Simulation summary

Y2BiAs (P6_3/mmc, no. 194)
functional: r2SCAN+rVV10
calculated band gap: 0.00 eV

CsSm(CO3)2 (C2/c, no. 15)
functional: DFT (r2SCAN)
remark: 4f levels left out
energy above hull: 13 meV/atom
density: 4.52 g/cm³

BaGaN (C2/m, no. 12)
functional: hybrid DFT (HSE06)
calculated band gap: 0.00 eV

VFe4Rh (Cmmm, no. 65)
functional: DFT (r2SCAN)
elastic constant (C44): 115 GPa
elastic constant (C55): 61.1 GPa
elastic constant (C66): 120 GPa

Ti8NbBi2 (C2/m, no. 12)
functional: DFT (r2SCAN)
plasma frequency: 1.12 eV
rms Fermi velocity: 1.49 ×10⁵ m/s
resistivity times mean free path: 61.7 ×10⁻¹⁶ Ω m²
lowest plasma frequency: 0.71 eV
highest plasma frequency: 1.31 eV
resistivity times mean free path along best axis: 47.0 ×10⁻¹⁶ Ω m²

CsBa2BiO5 (Immm, no. 71)
functional: DFT (r2SCAN)
formation energy: -2.07 eV per atom

Sr4GaP4 (P42/nmc)
functional: hybrid DFT (HSE06)
calculated band gap: 0.00 eV

GaAlTe3 (Cc, no. 9), Mg_{Al}, defect formation energy minimized over growth conditions
functional: r2SCAN+rVV10 with HSE06 band edges
formation energy with Fermi level at valence band top (charge 0): 1.04 eV
formation energy with Fermi level at valence band top (charge -1): 1.09 eV